Computed values

| Crystal | Symmetry | Theory | Result |
|---|---|---|---|
| Ba3Si4 | Immm, No. 71 | r²SCAN+rVV10 | current spin polarization (I_maj − I_min)/(I_maj + I_min) 0.0 %; rms electron velocity at the Fermi level 3.79 10⁵ m/s; smallest principal value of the plasma frequency tensor 1.73 eV; ρλ product 28.0 10⁻¹⁶ Ω m²; best-axis ρλ product 15.3 10⁻¹⁶ Ω m²; highest ρλ among the transport axes 53.2 10⁻¹⁶ Ω m² |
| BaRhH2 | Cmcm | r²SCAN+rVV10 | current spin polarization (I_maj − I_min)/(I_maj + I_min) -17 %; rms electron velocity at the Fermi level 5.21 10⁵ m/s; smallest principal value of the plasma frequency tensor 0.77 eV; ρλ product 35.4 10⁻¹⁶ Ω m²; best-axis ρλ product 13.6 10⁻¹⁶ Ω m²; highest ρλ among the transport axes 272.3 10⁻¹⁶ Ω m² |
| CaPdN | P4/mmm, No. 123 | r²SCAN+rVV10 | current spin polarization (I_maj − I_min)/(I_maj + I_min) 0.0 %; rms electron velocity at the Fermi level 5.25 10⁵ m/s; smallest principal value of the plasma frequency tensor 1.93 eV; ρλ product 11.5 10⁻¹⁶ Ω m²; best-axis ρλ product 4.3 10⁻¹⁶ Ω m²; highest ρλ among the transport axes 66.7 10⁻¹⁶ Ω m² |
| BiPdTe | P3m1 | r²SCAN+rVV10 | current spin polarization (I_maj − I_min)/(I_maj + I_min) 0.0 %; rms electron velocity at the Fermi level 8.40 10⁵ m/s; smallest principal value of the plasma frequency tensor 4.77 eV; ρλ product 13.4 10⁻¹⁶ Ω m²; best-axis ρλ product 11.7 10⁻¹⁶ Ω m²; highest ρλ among the transport axes 18.9 10⁻¹⁶ Ω m² |
| Hf3P | I-4 | r²SCAN | current spin polarization (I_maj − I_min)/(I_maj + I_min) 0.0 %; smallest principal value of the plasma frequency tensor 1.38 eV; maximum directional plasma frequency ωp,max 1.85 eV; ρλ product 42.8 10⁻¹⁶ Ω m²; best-axis ρλ product 32.1 10⁻¹⁶ Ω m²; highest ρλ among the transport axes 51.5 10⁻¹⁶ Ω m² |
| NbNi2Si2 | I4/mmm, No. 139 | r²SCAN | current spin polarization (I_maj − I_min)/(I_maj + I_min) 0.0 %; smallest principal value of the plasma frequency tensor 3.35 eV; maximum directional plasma frequency ωp,max 4.32 eV; ρλ product 14.0 10⁻¹⁶ Ω m²; best-axis ρλ product 11.6 10⁻¹⁶ Ω m²; highest ρλ among the transport axes 15.7 10⁻¹⁶ Ω m² |
| TbPd6Au | Fm-3m, No. 225 | r²SCAN | current spin polarization (I_maj − I_min)/(I_maj + I_min) 0.0 % |
| Li5Pd2 | P4/mbm, No. 127 | r²SCAN+rVV10 | current spin polarization (I_maj − I_min)/(I_maj + I_min) 0.0 %; rms electron velocity at the Fermi level 8.16 10⁵ m/s; smallest principal value of the plasma frequency tensor 3.56 eV; ρλ product 14.6 10⁻¹⁶ Ω m²; best-axis ρλ product 7.4 10⁻¹⁶ Ω m²; highest ρλ among the transport axes 28.4 10⁻¹⁶ Ω m² |
| Pd5TlAs | P4/mmm, No. 123 | r²SCAN | current spin polarization (I_maj − I_min)/(I_maj + I_min) 0.0 % |
| CsNiP | Cmcm | r²SCAN+rVV10 | current spin polarization (I_maj − I_min)/(I_maj + I_min) 0.0 %; rms electron velocity at the Fermi level 6.51 10⁵ m/s; ρλ product 35.0 10⁻¹⁶ Ω m²; best-axis ρλ product 11.7 10⁻¹⁶ Ω m²; largest principal value of ωp 5.33 eV |
| ThAsSe | P4/nmm | r²SCAN+rVV10 | current spin polarization (I_maj − I_min)/(I_maj + I_min) 0.0 %; rms electron velocity at the Fermi level 8.49 10⁵ m/s; smallest principal value of the plasma frequency tensor 1.28 eV; ρλ product 19.0 10⁻¹⁶ Ω m²; best-axis ρλ product 13.4 10⁻¹⁶ Ω m²; highest ρλ among the transport axes 110.4 10⁻¹⁶ Ω m² |
| beta-MoB | Cmcm | r²SCAN | current spin polarization (I_maj − I_min)/(I_maj + I_min) 0.0 % |
| Hf5H3 | R-3m, No. 166 | r²SCAN | current spin polarization (I_maj − I_min)/(I_maj + I_min) 0.0 %; smallest principal value of the plasma frequency tensor 1.01 eV; maximum directional plasma frequency ωp,max 4.04 eV; ρλ product 18.6 10⁻¹⁶ Ω m²; best-axis ρλ product 12.8 10⁻¹⁶ Ω m²; highest ρλ among the transport axes 183.2 10⁻¹⁶ Ω m² |
| alpha-Sr2VO4 | I4/mmm, No. 139 | r²SCAN | current spin polarization (I_maj − I_min)/(I_maj + I_min) 100 % |
| Sr4AlGe3 | Pmm2, No. 25 | r²SCAN | current spin polarization (I_maj − I_min)/(I_maj + I_min) 0.0 % |
| Ta2CAs | P63/mmc | r²SCAN | current spin polarization (I_maj − I_min)/(I_maj + I_min) 0.0 % |
| CrB-type YSi | - | r²SCAN | current spin polarization (I_maj − I_min)/(I_maj + I_min) 0.0 % |
| Y3Pa2Ir3 | P63/mcm | r²SCAN | current spin polarization (I_maj − I_min)/(I_maj + I_min) 0.0 %; smallest principal value of the plasma frequency tensor 1.96 eV; maximum directional plasma frequency ωp,max 2.10 eV; ρλ product 22.2 10⁻¹⁶ Ω m²; best-axis ρλ product 21.3 10⁻¹⁶ Ω m²; highest ρλ among the transport axes 22.7 10⁻¹⁶ Ω m² |
| LaZnSb2 | P4/nmm | r²SCAN+rVV10 | current spin polarization (I_maj − I_min)/(I_maj + I_min) 0.0 %; rms electron velocity at the Fermi level 7.97 10⁵ m/s; smallest principal value of the plasma frequency tensor 1.69 eV; ρλ product 20.2 10⁻¹⁶ Ω m²; best-axis ρλ product 14.3 10⁻¹⁶ Ω m²; highest ρλ among the transport axes 113.6 10⁻¹⁶ Ω m² |
| Ni3P | Pnma, No. 62 | GGA-PBEsol | current spin polarization (I_maj − I_min)/(I_maj + I_min) 0.0 % |
| La5Ru2 | C2/c, No. 15 | r²SCAN | current spin polarization (I_maj − I_min)/(I_maj + I_min) 0.0 %; smallest principal value of the plasma frequency tensor 1.75 eV; maximum directional plasma frequency ωp,max 2.17 eV; ρλ product 30.8 10⁻¹⁶ Ω m²; best-axis ρλ product 25.9 10⁻¹⁶ Ω m²; highest ρλ among the transport axes 34.8 10⁻¹⁶ Ω m² |
| LaRhCd | P-62m | r²SCAN | current spin polarization (I_maj − I_min)/(I_maj + I_min) 0.0 %; smallest principal value of the plasma frequency tensor 3.26 eV; maximum directional plasma frequency ωp,max 3.53 eV; ρλ product 20.8 10⁻¹⁶ Ω m²; best-axis ρλ product 18.8 10⁻¹⁶ Ω m²; highest ρλ among the transport axes 22.0 10⁻¹⁶ Ω m² |
| Sc5Ge3 | P63/mcm | r²SCAN | current spin polarization (I_maj − I_min)/(I_maj + I_min) 0.0 %; smallest principal value of the plasma frequency tensor 1.69 eV; maximum directional plasma frequency ωp,max 1.72 eV; ρλ product 35.8 10⁻¹⁶ Ω m²; best-axis ρλ product 29.7 10⁻¹⁶ Ω m²; highest ρλ among the transport axes 39.8 10⁻¹⁶ Ω m² |
| ThGeSb | P4/nmm | r²SCAN | current spin polarization (I_maj − I_min)/(I_maj + I_min) 0.0 %; smallest principal value of the plasma frequency tensor 2.11 eV; maximum directional plasma frequency ωp,max 5.28 eV; ρλ product 17.5 10⁻¹⁶ Ω m²; best-axis ρλ product 12.6 10⁻¹⁶ Ω m²; highest ρλ among the transport axes 80.4 10⁻¹⁶ Ω m² |
| ThPd3 | Pm-3m, No. 221 | r²SCAN | current spin polarization (I_maj − I_min)/(I_maj + I_min) 0.0 % |
| PtIrTe3 | R-3m, No. 166 | r²SCAN+rVV10 | current spin polarization (I_maj − I_min)/(I_maj + I_min) 0.0 %; rms electron velocity at the Fermi level 6.05 10⁵ m/s; smallest principal value of the plasma frequency tensor 3.06 eV; ρλ product 15.6 10⁻¹⁶ Ω m²; best-axis ρλ product 12.3 10⁻¹⁶ Ω m²; highest ρλ among the transport axes 33.0 10⁻¹⁶ Ω m² |
| Mn2AuZn | Fm-3m, No. 225 | r²SCAN | current spin polarization (I_maj − I_min)/(I_maj + I_min) 0.0 %; smallest principal value of the plasma frequency tensor 5.67 eV; maximum directional plasma frequency ωp,max 5.67 eV; ρλ product 9.6 10⁻¹⁶ Ω m²; best-axis ρλ product 9.6 10⁻¹⁶ Ω m²; highest ρλ among the transport axes 9.6 10⁻¹⁶ Ω m² |
| Sc5Sn3 | P63/mcm | r²SCAN | current spin polarization (I_maj − I_min)/(I_maj + I_min) 0.0 %; smallest principal value of the plasma frequency tensor 1.64 eV; maximum directional plasma frequency ωp,max 1.66 eV; ρλ product 37.0 10⁻¹⁶ Ω m²; best-axis ρλ product 32.6 10⁻¹⁶ Ω m²; highest ρλ among the transport axes 39.7 10⁻¹⁶ Ω m² |
| CrB-type ScSi | - | r²SCAN | current spin polarization (I_maj − I_min)/(I_maj + I_min) 0.0 % |
| PrPt4B | P6/mmm, No. 191 | r²SCAN+rVV10 | current spin polarization (I_maj − I_min)/(I_maj + I_min) 0.0 %; rms electron velocity at the Fermi level 5.94 10⁵ m/s; smallest principal value of the plasma frequency tensor 2.67 eV; ρλ product 20.5 10⁻¹⁶ Ω m²; best-axis ρλ product 10.9 10⁻¹⁶ Ω m²; highest ρλ among the transport axes 36.7 10⁻¹⁶ Ω m² |
| Na6SnSb | P-6m2, No. 187 | r²SCAN | current spin polarization (I_maj − I_min)/(I_maj + I_min) 0.0 %; smallest principal value of the plasma frequency tensor 0.45 eV; maximum directional plasma frequency ωp,max 2.67 eV; ρλ product 42.7 10⁻¹⁶ Ω m²; best-axis ρλ product 29.1 10⁻¹⁶ Ω m²; highest ρλ among the transport axes 616.8 10⁻¹⁶ Ω m² |
| BaSi3 | P2_1/m, No. 11 | r²SCAN+rVV10 | current spin polarization (I_maj − I_min)/(I_maj + I_min) 0.0 %; rms electron velocity at the Fermi level 6.18 10⁵ m/s; smallest principal value of the plasma frequency tensor 1.66 eV; ρλ product 32.7 10⁻¹⁶ Ω m²; best-axis ρλ product 15.2 10⁻¹⁶ Ω m²; highest ρλ among the transport axes 79.6 10⁻¹⁶ Ω m² |